* rhombohedral barium nickelate (space group R-3m): r²SCAN+U unit cell volume (hexagonal axes) 968.2 Å³, number of atoms in the cell 75, volume per atom 12.91 Å³
* tetragonal Br₆K₂Mn (space group P4/mnc): r²SCAN+rVV10 unit cell volume 521.5 Å³, number of atoms in the cell 18
* MgFeMo2O8 (space group C2/m): r²SCAN+U unit cell volume 320.9 Å³, number of formula units Z 2
* LaYO3 (space group P3m1): r²SCAN volume of the unit cell (5 atoms) 74.94 Å³
* Zr2N (space group P-3m1): SevenNet-0 (machine-learned potential) unit cell volume 49.40 Å³, number of atoms in the cell 3, volume per atom 16.47 Å³
* tetragonal P₂Pd₂Y (space group P4/mmm): LAK unit cell volume (5 atoms) 86.16 Å³
* orthorhombic Cl₄Ga₃O₄Tl (space group Fmm2): rVV10 conventional cell volume 853.8 Å³, number of formula units Z 4
* α-lithium magnesium nitride (space group F-43m): HSE unit cell volume 121.2 Å³, number of formula units Z 4, volume per atom 10.10 Å³
* orthorhombic Si₄Ta₂TiW (space group Pmm2): GGA-PBEsol unit-cell volume (8 atoms) 120.5 Å³
* Cs3F2Cl (space group P-3m1): MS1 cell volume V 197.3 Å³, number of atoms in the cell 6
* monoclinic BrClCu (space group P2₁/m): HSE06+D3(BJ) (remark: doubtful) cell volume V (Z = 2) 137.5 Å³
* alpha-lithium antimonide: PET-MAD-S 1.6 (machine-learned potential) unit cell volume 157.0 Å³, number of formula units Z 2